Calculated properties

Q: What does MACE-MPA-0 (machine-learned potential) give for tetragonal HfZr2C3 (space group I4/mmm, #139)?
A: The cell volume V (12 atoms) is 156.1 Å³ and the volume per atom is 13.01 Å³.

Task: estimate the DFT (PBEsol) result for SiGe3O8 (space group Immm).
Answer: unit cell volume 216.5 Å³ and number of formula units Z 2

Q: What does r²SCAN+rVV10 give for tetragonal HgCdSiTe4 (space group I-4, #82)?
A: The conventional cell volume (Z = 2) is 450.1 Å³.

Task: estimate the DFT (PBEsol) result for Ru8Ag (space group I4/mmm).
Answer: volume of the conventional unit cell 254.5 Å³ and number of atoms in the cell 18

Task: estimate the DFT (PBEsol) result for hexagonal Nb4SnC3 (space group P63/mmc, #194).
Answer: unit-cell volume (16 atoms) 211.5 Å³ and volume per atom 13.22 Å³

Q: What does DFT-LDA give for CdSc2HfO6 (space group P-6m2)?
A: The unit-cell volume is 126.3 Å³, the number of formula units Z is 1 and the volume per atom is 12.63 Å³.

Task: estimate the DFT (PBE) result for tetragonal PtCuAl4 (space group I422, #97).
Answer: volume of the unit cell (Z = 2) 188.4 Å³ and volume per atom 15.70 Å³

Q: What does DFT (r2SCAN) give for monoclinic YSc15Ta16O64 (space group C2, #5)?
A: The cell volume (Z = 2) is 2248 Å³.

Task: estimate the DFT (PBEsol) result for rhombohedral Au3NbSeTe3 (space group R3m, #160).
Answer: unit cell volume (hexagonal axes, 24 atoms) 692.9 Å³ and volume per atom 28.87 Å³

Task: estimate the SevenNet-l3i5 (machine-learned potential) result for monoclinic Zn2SeTe (space group P2, #3).
Answer: unit cell volume 288.8 Å³ and number of formula units Z 3

Task: estimate the SevenNet-0 (machine-learned potential) result for TaO2F (space group Imma).
Answer: unit cell volume (16 atoms) 250.0 Å³ and volume per atom 15.62 Å³

Task: estimate the hybrid DFT (HSE06) result for tetragonal Ca2PtAuN (space group P4/mmm, #123).
Answer: cell volume V (5 atoms) 96.99 Å³

Task: estimate the DFT-LDA result for rhombohedral Ca3ZnO4 (space group R-3m, #166).
Answer: volume of the unit cell (hexagonal axes) 291.3 Å³, number of atoms in the cell 24 and volume per atom 12.14 Å³

Q: What does DFT (r2SCAN) give for monoclinic AuInAs2 (space group P2/m, #10)?
A: The cell volume is 89.68 Å³ and the number of formula units Z is 1.

Task: estimate the DFT (PBEsol) result for CaCoOSe (space group Cmcm).
Answer: volume of the conventional unit cell (Z = 4) 247.9 Å³

Q: What does DFT (PBE) give for orthorhombic BaSmCuSe3 (space group Cmcm, #63)?
A: The unit cell volume is 647.8 Å³, the number of formula units Z is 4 and the volume per atom is 26.99 Å³.

Q: What does DFT (PBE) give for monoclinic CrWO4 (space group C2/m, #12)?
A: The cell volume V is 255.4 Å³, the number of formula units Z is 4 and the volume per atom is 10.64 Å³.

Task: estimate the DFT (PBEsol) result for cubic Sr3GeO5 (space group Pa-3, #205).
Answer: volume of the conventional unit cell (72 atoms) 1089 Å³ and volume per atom 15.12 Å³

Q: What does hybrid DFT (HSE06) give for Fe3GaGe2 (space group Cmmm) (remark: doubtful)?
A: The unit cell volume (12 atoms) is 186.6 Å³.

Q: What does DFT (r2SCAN) give for orthorhombic Hf4Mn5Fe3 (space group Amm2, #38)?
A: The cell volume is 362.9 Å³ and the number of formula units Z is 2.

Task: estimate the PET-OMAD-S (machine-learned potential) result for CdSiP2 (space group I-42d).
Answer: unit-cell volume (Z = 4) 334.7 Å³

Q: What does SevenNet-l3i5 (machine-learned potential) give for BaCaTi2O6 (space group Amm2)?
A: The unit-cell volume (20 atoms) is 266.6 Å³ and the volume per atom is 13.33 Å³.

Task: estimate the DFT (PBE) result for orthorhombic ordered Ta0.5Nb0.5N (space group Imm2, #44).
Answer: cell volume V 87.01 Å³, number of atoms in the cell 8 and volume per atom 10.88 Å³

Q: What does DFT (r2SCAN) give for orthorhombic SrAl2 (space group Imma, #74)?
A: The unit cell volume (Z = 4) is 301.2 Å³.